First-principles data

Formula & Symmetry & Case & Method & Remark & Result \\
\hline
MgCu$_{2}$F$_{6}$ & Pnnm, orthorhombic & - & HSE06 hybrid DFT & - & calculated VBM–CBM gap 4.84 eV \\
Sn$_{4}$CaSr$_{3}$O$_{12}$ & Pm, monoclinic & - & r2SCAN meta-GGA & - & 44 component of the elastic stiffness tensor in Voigt notation 96.3 GPa; 55 component of the elastic stiffness tensor in Voigt notation 85.3 GPa; 66 component of the elastic stiffness tensor in Voigt notation 86.4 GPa; 15 component of the elastic stiffness tensor in Voigt notation 2.0 GPa; 25 component of the elastic stiffness tensor in Voigt notation 2.1 GPa; 35 component of the elastic stiffness tensor in Voigt notation 2.4 GPa \\
Sn$_{2}$Am$_{2}$O$_{7}$ & Fd-3m, cubic & - & r2SCAN meta-GGA & - & magnitude of m$_{s}$(Am) with SOC 5.22 Bohr magnetons; net spin magnetic moment including spin–orbit interaction 11.70 μB per formula unit \\
Ag$_{2}$BaF$_{4}$ & I4$_{1}$/a, tetragonal & - & r2SCAN shifted to the HSE06 gap & - & absorption threshold for vertical transitions at α = 1 μm⁻¹ 3.87 eV; calculated blueshift of the absorption onset from the bandgap 0.47 eV; absorption threshold for vertical transitions at α = 10 μm⁻¹ 6.02 eV; absorption coefficient at 589 nm from direct transitions 0.00 per μm; ideal solar conversion efficiency of a 0.5 micron thick PV cell without phonon-assisted absorption 0.5 % \\
Pd$_{9}$Nb$_{2}$Sc & I4/mmm, tetragonal & - & r2SCAN meta-GGA & - & average net Bader charge per Sc atom 1.66 e; average net Bader charge per Nb atom 1.51 e; average net Bader charge per Pd atom -0.52 e \\
a-Al$_{0.25}$Hf$_{0.125}$O$_{0.625}$ & - & C$_\text{i}$ & HSE06 hybrid DFT & this method missed its lab check; a learned potential made the glass & std. dev. over sites, vertical level vs. VBM, -1 → 0 0.49 eV; std. dev. over sites, vertical level vs. VBM, -1 → -2 0.64 eV; std. dev. over sites, vertical level vs. VBM, -2 → -1 0.35 eV; std. dev. over sites, vertical level vs. VBM, -3 → -2 0.57 eV; std. dev. over sites, vertical level vs. VBM, -3 → -4 0.48 eV; std. dev. over sites, vertical level vs. VBM, -4 → -3 0.68 eV \\
Pd$_{4}$CaBaSi$_{4}$ & P4/mmm, tetragonal & (001) surface plane, another cut of the same face & r2SCAN meta-GGA & - & γ$_{surf}$ 0.89 J/m^2 \\
AuRhLa$_{2}$ & Amm2, orthorhombic & - & r2SCAN meta-GGA & - & R(450 nm) 49 %; R(550 nm) 52 %; R(633 nm) 54 %; R(650 nm) 56 % \\
Sn$_{2}$Ga & C2/m, monoclinic & - & PET-OMat-S (machine-learned potential) & - & heat of formation 0.06 eV atom⁻¹ \\
arsenic selenide & C2/m, monoclinic & (201) surface plane, top layer Se, then Se and As & r2SCAN+rVV10 & - & Δz of surface Se (positive away from the slab center) -0.01 angstrom \\
Mg$_{2}$PN$_{3}$ & Cmc2$_{1}$, orthorhombic & -1% equibiaxial strain in (100) & r2SCAN meta-GGA & without LO-TO splitting & highest optical phonon frequency at Γ 1008 cm⁻¹ \\
AlGaSe$_{3}$ & R3m, rhombohedral & - & r2SCAN+rVV10 & - & theoretical density 4.85 g cm⁻³; E$_{compound}$ − E$_{competing}$ phases 11 meV atom⁻¹; E$_{coh}$ 3.81 eV atom⁻¹ \\
Ga$_{3}$PtSc$_{3}$Ge$_{2}$ & P-62m, hexagonal & - & r2SCAN meta-GGA & - & plasma frequency ω$_{p}$ 3.18 eV; Fermi-surface rms average of v$_{F}$ 3.53 ×10⁵ m/s; λ × ρ$_{0}$ 19.4 ×10⁻¹⁶ Ω m²; smallest principal plasma frequency 2.87 eV; largest principal value of ω$_{p}$ 3.32 eV; ρ × λ (best axis) 18.3 ×10⁻¹⁶ Ω m² \\
AlZnCuNi & P4mm, tetragonal & - & r2SCAN meta-GGA & - & bare conduction-electron plasma energy E$_{p}$ 7.59 eV; lowest-energy plasmon 16.05 eV; −Re(ε)/Im(ε) at a wavelength of 633 nm 0.68; solar-weighted absorptance of an optically thick sample 31 %; luminous transmittance of a 10 nm thick film 46 %; width of the photon-energy range with hyperbolic dispersion 0.00 eV \\
Zn$_{5}$AuAg$_{4}$ & P4/mmm, tetragonal & - & r2SCAN meta-GGA & - & Fermi-level DOS projected onto Ag 4d orbitals (per eV per Ag atom) 0.033; Fermi-level DOS projected onto Au 5d orbitals (per eV per Au atom) 0.052; Fermi-level DOS projected onto Zn 3d orbitals (per eV per Zn atom) 0.004 \\
Al$_{5}$Cu$_{7}$Zr & Imm2, orthorhombic & - & r2SCAN meta-GGA & - & zirconium electric field gradient (V$_{zz}$) 1.17 ×10²¹ V/m²; EFG asymmetry parameter η at the Zr site 0.55; magnitude of e²qQ/h at the Zr site 4.97 MHz; max. NQR freq. (Zr) 1.42 MHz \\